We ran r²SCAN+rVV10 on PdAu2F8 [C2/m] and found that its in-plane conduction-band effective mass is 0.52 mₑ, its electron effective mass for density of states calculations is 5.8 mₑ, its Nc at 300 K is 3.5e+20 cm⁻³, its separation between the lowest conduction band and the next one of the same spin is 0.76 eV, its effective mass of holes is 1.7 mₑ and its in-plane hole effective mass is 1.2 mₑ.

We ran r²SCAN+SOC on a neutral Zr vacancy in Zr2Sn [I4/mcm] (24-atom cell) and found that its DOS near EF (about ±0.4 eV) is 0.622 states/eV per atom.

We ran DFT-r2SCAN on Sc3BiAs [Pnma] and found that its modulus of rigidity (G) is 41 GPa and its elastic modulus is 103 GPa.

We ran PBEsol+DMFT on Ir2Co4PtGeSi4 [I4mm] and found that its long-time d-shell moment in the paramagnet (maximum over sites) is 0.321 μB, its maximum equal-time d-shell moment is 1.365 μB and its m*/m_band is 1.441.

When Rb3Tl2AgCl6 [C2/m] is calculated with r²SCAN+rVV10 shifted to the HSE06 gap, the photon energy at which the direct absorption coefficient reaches 1 μm⁻¹ is 4.59 eV, the computed excess of the optical onset over the energy gap is 0.08 eV, the photon energy at which the direct absorption coefficient reaches 10 μm⁻¹ is 5.20 eV, the direct contribution to the absorption coefficient at 589 nm is 0.00 per μm and the ideal solar cell efficiency for a 0.5 μm thick absorber with direct absorption only is 0.0 %.

We ran DFT-r2SCAN on Sc2Zr2BiAs [I4mm] and found that its Drude plasma frequency is 3.21 eV, its √⟨v_F²⟩ is 2.91 ×10⁵ m/s, its figure of merit ρ0λ is 15.7 ×10⁻¹⁶ Ω m², its minimum unscreened plasma frequency is 2.29 eV, its Drude plasma energy (maximum over directions) is 3.58 eV and its ρλ product along the best axis is 12.4 ×10⁻¹⁶ Ω m².

We ran SCAN on Y2Pt6Al [C2/m] and found that its DOS near EF (about ±0.2 eV) is 0.431 states/eV per atom.

We ran r²SCAN+rVV10 on AlBN2 [Pc] (+1% uniaxial strain along [001]) and found that its longest Al–X distance (X = first-shell neighbor) is 1.945 angstrom and its mean ε_trans is -0.237 %.